Computed values

1. CuAlO2(01−12)–Os(0001) interface: r²SCAN+rVV10 with HSE06 band edges Schottky barrier to the conduction band 1.98 eV
2. Ta2AlC on Ge(111): r²SCAN γ_int 0.74 J/m^2
3. calcium zinc oxysulfide (P63mc), fluorine incorporated on the sulfur sublattice (F_{S}): r²SCAN with HSE06 band edges (remark: further charges may be stable) zero-phonon line for hole capture in charge state -1 2.06 eV, relaxation energy for hole capture in charge state -1 1.25 eV, average vibrational quantum for hole capture by a center of charge -1 29 meV, S (Huang–Rhys, lower bound) for h⁺ capture at q = -1 43.1, classical nonradiative hole-trapping barrier (defect charge -1 before capture) 0.13 eV, emission peak energy for radiative hole capture in charge state -1 0.81 eV
4. vanadium(V) oxide (C2/m), at a temperature of 600 K: r²SCAN+rVV10 third-order anharmonic force in classically sampled thermal configurations as a percent of the harmonic force 22, percentage share of four-phonon interactions in the scattering of heat-conducting phonons 19, tunnelling contribution as a percentage of thermal conductivity 14
5. LaIrO3 (Pnma): r²SCAN shifted to the HSE06 gap a-axis refractive index at 589 nm 2.94, RI at 589 nm (along b) 2.82, c-axis refractive index at 589 nm 2.88
6. Ba2NF (R-3m), neutral fluorine vacancy (V_{F}), F-rich: r²SCAN E_f 6.31 eV
7. Rb3Ca2UO6 (C2/m): r²SCAN+U O 2p orbital occupancy per atom 5.1, band center ε_2p − E_VBM of occupied O states -2.60 eV
8. RbHoS2(10-11)/Sc2Se3(001) interface: r²SCAN+rVV10 with HSE06 band edges (remark: 4f levels left out) valence-band edge of the film above that of the substrate -1.07 eV, conduction-band edge of the film above that of the substrate 0.83 eV
9. Bi2ZnSe4 (C2/m): r²SCAN+rVV10 d_NN(Zn–Se) 2.42 Å, d_NN(Bi–Se) 2.73 Å
10. Y4SbTe3 (Cmmm): r²SCAN+rVV10 reflectivity at 450 nm 25 %, reflectivity at 550 nm 18 %, reflectivity at 633 nm 14 %, reflectivity at 650 nm 14 %
11. KPO3 (P21/c), interstitial H: r²SCAN with HSE06 band edges number of unpaired spins in charge state +1 0.00, number of unpaired spins in charge state 0 1, number of unpaired spins in charge state -1 0.00
12. AuSe2Br6 (P-1): r²SCAN+rVV10 magnitude of the Au spin magnetic moment with spin-orbit coupling 0.23 Bohr magnetons
13. ZrNbRu2 (P4/mmm): r²SCAN principal component of the electric field gradient at the zirconium site -0.46 ×10²¹ V/m², quadrupole asymmetry parameter for zirconium 0.00, Zr quadrupolar coupling constant C_Q (absolute value) 1.98 MHz, highest NQR transition frequency for Zr 0.593 MHz, principal component of the electric field gradient at the niobium site -0.27 ×10²¹ V/m², quadrupole asymmetry parameter for niobium 0.00
14. Fe5Pt (Cmmm): r²SCAN (remark: metallic, and in good metals electrons carry most of the heat) electronic thermal conductivity at 300 K from the Wiedemann–Franz law (PBEsol) 180 W m⁻¹ K⁻¹, Pugh's ductility index (B/G) 2.74, longitudinal acoustic velocity 5.22 km/s, sound velocity v_T (shear mode) 2.59 km/s, mean sound speed 2.90 km/s, Debye temperature 372 K, glass limit of κ_lat 1.1 W m⁻¹ K⁻¹
15. Sc2Rh5SnGe2 (P4/mbm): r²SCAN Bader volume averaged over Sc sites 10.8 Å^3, Bader volume averaged over Rh sites 19.0 Å^3, Bader volume averaged over Sn sites 17.6 Å^3, Bader volume averaged over Ge sites 13.4 Å^3
16. Be4Te3Se (P-4m2), holes: HSE06 + spin-orbit coupling highest power factor normalised by the relaxation time at 300 K 5.1 ×10¹⁰ W/(m K² s), highest power factor normalised by the relaxation time at 600 K 16 ×10¹⁰ W/(m K² s), highest power factor normalised by the relaxation time at 900 K 27 ×10¹⁰ W/(m K² s)